r²SCAN+D3(BJ) run on C2H7N3O2 (space group P-1, #2) finished: unit cell volume = 214.2 Å³, number of atoms in the cell = 28
PET-MAD-S 1.6 (machine-learned potential) run on NbBaB4 (space group Cmmm, #65) finished: unit cell volume = 142.0 Å³, number of formula units Z = 2
r²SCAN run on BaSrPt2Zn3 (space group Cm) finished: unit cell volume = 316.2 Å³, number of formula units Z = 2
GGA-PBEsol run on Ni4LaGe (space group Cmmm, #65) finished: unit cell volume = 171.0 Å³, number of formula units Z = 2
r²SCAN run on BeB9O16H3 (space group P1, #1) finished: volume of the conventional unit cell = 204.4 Å³, number of formula units Z = 1, volume per atom = 7.050 Å³
PET-MAD-S 1.6 (machine-learned potential) run on IrSc5 (space group C2/m, #12) finished: conventional cell volume = 264.6 Å³, number of formula units Z = 2
GGA-PBEsol run on anatase-type SnO2 finished: unit cell volume = 165.4 Å³, number of formula units Z = 4, volume per atom = 13.79 Å³
r²SCAN run on Sc4PAsBi2 (space group P2/m, #10) finished: unit cell volume = 185.3 Å³, number of formula units Z = 1
r²SCAN run on Au2Ti (space group Immm, #71) finished: unit cell volume = 101.1 Å³, number of formula units Z = 2
r²SCAN run on InMg3 (space group P63/mmc, #194) finished: volume of the unit cell = 176.7 Å³, number of atoms in the cell = 8
r²SCAN run on AgSr2N (space group Cmcm, #63) finished: conventional cell volume (16 atoms) = 387.4 Å³, volume per atom = 24.21 Å³
MACE-MPA-0+D3(BJ) (machine-learned potential) run on SnSi4C5 (space group P3m1, #156) finished: conventional cell volume = 114.0 Å³, number of formula units Z = 1, volume per atom = 11.40 Å³
HSE run on Mg2Ge2SbAs3 (space group C2, #5) finished: unit-cell volume (16 atoms) = 418.4 Å³
HSE run on Zn2KCsAs2 (space group P-3m1, #164) finished: cell volume = 175.6 Å³, number of atoms in the cell = 6
r²SCAN run on TiAg2Cl6 (space group R-3, #148) finished: unit cell volume (hexagonal axes, Z = 3) = 636.3 Å³
TM run on In4Rh6NbTi (space group I4/mmm, #139) finished: unit cell volume (Z = 2) = 387.9 Å³, volume per atom = 16.16 Å³